Calculated properties

With r2SCAN meta-GGA, we obtain for BiTl2F5 (space group Immm, #71) an electron mass (along a) of 0.34 m_e, an electron mass (along b) of 1.5 m_e and an electron mass (along c) of 3.0 m_e.
With r2SCAN+rVV10, we obtain for ordered Hg0.5Cd0.5Cl (space group R-3m, #166) an electron mass (in the ab plane) of 0.44 m_e and an electron mass (along c) of 0.36 m_e.
Calculations on CrSe3O8H (space group P2_1/c, #14) with r2SCAN+U yield an electron mass (at 2° from the normal to the bc plane) of 2.0 m_e and an electron mass (at 2° from c) of 10 m_e.
With r2SCAN meta-GGA, we obtain for SrPt(PO4)2 (space group C2/m) an electron mass (along b) of 0.82 m_e, an electron mass (at 3° from [10−1]) of 4.4 m_e and an electron mass (along [101]) of 23 m_e.
With r2SCAN+rVV10, we obtain for KHF (space group C2/m, #12) an electron mass (at 5° from c) of 0.89 m_e, an electron mass (along b) of 1.3 m_e and an electron mass (at 5° from the normal to the bc plane) of 2.5 m_e.
With r2SCAN+rVV10, we obtain for C7H12N2O3 (space group P-1, #2) an electron mass (at 4° from [10−1]) of 4.0 m_e, an electron mass (at 9° from [101]) of 5.4 m_e and an electron mass (at 9° from the normal to the ac plane) of 13 m_e.
With r2SCAN+rVV10, we obtain for C8H6BrN (space group P-1, #2) an electron mass (at 15° from [11−1]) of 1.8 m_e, an electron mass (at 9° from [011]) of 5.5 m_e and an electron mass (at 16° from [1−10]) of 8.1 m_e.
Calculations on InCmS3 (space group Pmc2_1, #26) with r2SCAN meta-GGA yield an electron mass (along a) of 0.42 m_e, an electron mass (along c) of 1.3 m_e and an electron mass (along b) of 1.5 m_e.
Calculations on C14H8MnN8 (space group C2/c, #15) with r2SCAN+rVV10 yield an electron mass (along a) of 2.2 m_e.
Calculations on vanadium(V) oxyfluoride (VOF3) (space group Pca2_1, #29) with r2SCAN+rVV10 yield an electron mass (along a) of 4.4 m_e.
With r2SCAN meta-GGA, we obtain for Ga2SrSi2O8 (space group P2_1/c, #14) an electron mass (at 18° from [101]) of 0.48 m_e and an electron mass (across that direction) of 0.46 m_e.
With r2SCAN+rVV10, we obtain for C11H10Cl2N4OZn (space group Fdd2, #43) an electron mass (along a) of 6.4 m_e, an electron mass (along b) of 17 m_e and an electron mass (along c) of 28 m_e.
Calculations on NbNaK2OF5 (space group I4mm, #107) with r2SCAN meta-GGA yield an electron mass (in the ab plane) of 29 m_e and an electron mass (along c) of 14 m_e.
With r2SCAN+rVV10, we obtain for CuSnBr3 (space group C2/m) an electron mass (at 4° from a) of 0.43 m_e, an electron mass (along b) of 0.73 m_e and an electron mass (at 4° from the normal to the ab plane) of 11 m_e.
With r2SCAN meta-GGA, we obtain for CrAu2FeS4 (space group P-3m1, #164) an electron mass (in the ab plane) of 1.0 m_e and an electron mass (along c) of 14 m_e.
With r2SCAN meta-GGA, we obtain for K2AsOF5 (space group I4mm, #107) an electron mass (in the ab plane) of 0.86 m_e and an electron mass (along c) of 0.79 m_e.